DFT results

* ordered Hf0.5Zr0.5S3 (space group Pm), negative charge carriers (e⁻): r²SCAN + SOC Seebeck coefficient at 900 K (doping 1e+18 per cm³) -657 μV/K, Seebeck coefficient at 900 K (doping 1e+19 per cm³) -461 μV/K, Seebeck coefficient at 900 K (doping 1e+20 per cm³) -266 μV/K, Seebeck coefficient at 900 K (doping 1e+21 per cm³) -117 μV/K
* hafnium tin telluride HfSnTe4 (space group I-4): r2SCAN hole mass (harmonic mean over directions) 0.514 m_e
* strontium gold silicide SrAu3Si (space group I4mm): r2SCAN mean Bader charge (Sr) 1.49 e, mean Bader charge (Au) -0.78 e, mean Bader charge (Si) 0.85 e
* Ho2Zn(SO4)2(TeO3)2 (space group P-1), at 300 K: r2SCAN lattice thermal conductivity (a) 1.9 W/(m K), lattice thermal conductivity (b) 1.4 W/(m K), lattice thermal conductivity (c) 1.4 W/(m K)